Simulation summary

compound, space group, method, volume of the conventional unit cell (4 atoms) [Å³]
AgPt2Ir, Pmmm, r2SCAN, 61.77